Calculations on the (010) monoclinic Se1 Te2 Zn3 surface (Cc, monoclinic) (outermost layer Zn2TeSe, subsurface Zn, from the bulk band edges) with r2SCAN+rVV10 yield a surface EA of 3.8 eV.